DFT results

Q: What does r2SCAN+rVV10 give for SnGe9 [I-4m2, No. 119]?
A: The conventional cell volume is 474.6 Å³, the number of formula units Z is 2 and the volume per atom is 23.73 Å³.

Q: What does PET-OMat-S (machine-learned potential) give for NbHfO4 [P2_12_12, No. 18]?
A: The conventional cell volume is 148.8 Å³ and the number of atoms in the cell is 12.

Task: estimate the r2SCAN+U result for Sr2TaMoO6 [Fm-3m].
Answer: conventional cell volume 531.6 Å³, number of atoms in the cell 40 and volume per atom 13.29 Å³

Task: estimate the DFT-r2SCAN result for NaOH·3H2O [Pc, No. 7].
Answer: conventional cell volume 183.1 Å³ and number of atoms in the cell 24